Computed values

ZrFe$_4$Al (No. 216) / r2SCAN, quasi-harmonic to first order / mean linear thermal expansion coefficient at 300 K from r2SCAN 17.23 ppm/°C / average linear thermal expansion coefficient from 300 to 1000 K calculated with r2SCAN 19.0 ppm/°C / mode-averaged Grüneisen parameter at 300 K calculated with the r²SCAN functional 2.16 / constant-volume thermal pressure coefficient at 300 K from the r2SCAN functional 6.11 MPa/K
CaThNb$_2$O$_8$ (No. 5) / r2SCAN, quasi-harmonic to first order / mean linear thermal expansion coefficient at 300 K from r2SCAN 13.0 ppm/°C / mode-averaged Grüneisen parameter at 300 K calculated with the r²SCAN functional 1.84 / constant-volume thermal pressure coefficient at 300 K from the r2SCAN functional 4.48 MPa/K / axial thermal expansivity along a at T = 300 K from r²SCAN -7.7 ppm/°C / linear thermal expansion coefficient along the b axis at 300 K (r2SCAN) 16.4 ppm/°C / α$_c$ (300 K, r²SCAN) 26.1 ppm/°C